compound & symmetry & system & functional & remark & result \\
\hline
TaW2 & Fd-3m & - & PBEsol & - & atomic volume 17.0 Å3/atom \\
lithiowodginite (LiTa3O8) & - & Cl-on-O substitution (Cl_{O}), Wyckoff position 8f (0.15, 0.05, 0.06) & r2SCAN with HSE06 band edges & - & spectral width of the emission at room temperature (h⁺ capture, initial q = 0) 0.60 eV \\
La2Zn5Al3 & Ibam & - & r2SCAN & - & Drude plasma frequency 4.49 eV; square root of the mean-square Fermi velocity 6.81 ×10⁵ m/s; interconnect figure of merit ρλ 17.5 ×10⁻¹⁶ Ω m²; smallest principal plasma frequency 4.38 eV; maximum Drude plasma frequency 4.55 eV; resistivity–mean free path product along the best axis 17.4 ×10⁻¹⁶ Ω m² \\
SrV2F12 & P-4m2, tetragonal & conduction-band electrons & r2SCAN + SOC & The electrons are so heavy that they may hop rather than move in bands, which the calculation assumes & Seebeck coefficient α for a doping density of 1e+18/cm³ at room temperature -738 uV/K; Seebeck coefficient α for a doping density of 1e+19/cm³ at room temperature -540 uV/K; Seebeck coefficient α for a doping density of 1e+20/cm³ at room temperature -342 uV/K; Seebeck coefficient α for a doping density of 1e+21/cm³ at room temperature -157 uV/K \\
HfCu4ZnAl2 & P4/mmm, tetragonal & - & SG4 & - & formation energy per atom -0.21 eV atom⁻¹ \\
SrBi2Te4 & R-3m, rhombohedral & - & r2SCAN+rVV10 & - & centre of gravity of the occupied Te 5p states with respect to the top of the valence band -2.06 eV \\
DyScSb & P4/nmm, tetragonal & - & r2SCAN+rVV10 & - & C11 126 GPa; C12 61.1 GPa; C13 39.0 GPa; C33 164 GPa; C44 42.9 GPa; C66 71.3 GPa \\
ordered LaPSe0.25S0.75 & Pmn2_1, orthorhombic & - & PET-OMAD-S+D3(BJ) (machine-learned potential) & - & S-wave velocity of the polycrystalline material 2.283 km s⁻¹; Debye characteristic temperature from elastic data 270.1 K \\